Simulation summary

Within PBEsol, with HSE06's band energies, CdBe3Se4 (#31) (carriers: holes) is found to have a hole mobility along the highest-mobility axis (full matrix elements) of 200 cm2/V·s, a μ(m*_DOS/m0)^(3/2) for holes of 56 cm2/V·s, a hole transport relaxation time τh of 39 fs, a thermopower magnitude at a hole density of 10¹⁸ cm⁻³ from the same model of 390 μV/K, a percentage of hole resistivity due to acoustic phonon scattering (rounded to the nearest 5%) of 5 % and a valence-band DOS mass m*_DOS based on HSE06 band energies of 0.60 m0.